Computed values

compound  symmetry  system  theory  result
Ca3Os4Si4  I-43m, No. 217  -  r2SCAN  shear modulus G 62 GPa; modulus of elasticity 162 GPa
NbVRu2 (110)  P4/mmm, No. 123  d_slab = 6.2 Å  HISS  calculated VBM–CBM gap 0.00 eV
Mn4SiO7  P6_3, No. 173  -  r2SCAN+U  rms displacement of Mn along c at 298 K 0.076 angstrom; root mean square atomic displacement (Mn, ⊥ c, 298 K) 0.077 angstrom; rms displacement of Si along c at 298 K 0.060 angstrom; root mean square atomic displacement (Si, ⊥ c, 298 K) 0.073 angstrom; rms displacement of O along c at 298 K 0.077 angstrom; root mean square atomic displacement (O, ⊥ c, 298 K) 0.086 angstrom
Ca2Ge7O16  P-4b2, No. 117  -  r2SCAN  mean on-site interatomic force constant (IFC) for Ca 143 N/m; mean on-site interatomic force constant (IFC) for Ge 519 N/m; mean on-site interatomic force constant (IFC) for O 284 N/m
PtIn10Se10  Pbam, No. 55  -  r2SCAN+rVV10  D(E_F) 0.025 per eV per atom
BaRuSi  Cmcm, No. 63  -  r2SCAN+rVV10  D(E_F) 0.58 per eV per atom
Zn2PtO4  Imma, No. 74  -  r2SCAN  ΔE(VB1–VB2) 0.28 eV
ordered Cu3Ta0.5Nb0.5Se4  F-43m, No. 216  temp. 600 K  r2SCAN  cubic anharmonic force as a percentage of the harmonic force at classical thermal displacements 27; percentage of the inverse lifetime of heat-carrying phonons due to four-phonon collisions 18; percent of lattice heat conduction due to interband phonon tunneling 5